Calculated properties

Within HSE06 hybrid DFT, Cd3ZnSe4 in #38 is found to have a volume of the unit cell of 439.4 Å³ and a number of atoms in the cell of 16.